Calculated properties

## BaGa2B2O7 (Cmcm)
DFT-r2SCAN results
thermal pressure coefficient along the a axis at 300 K: 1.6 MPa/K
compressive thermal stress along b per unit temperature rise in a fixed cell at 300 K: 1.4 MPa/K
c-axis thermal pressure coefficient at 300 K: 1.9 MPa/K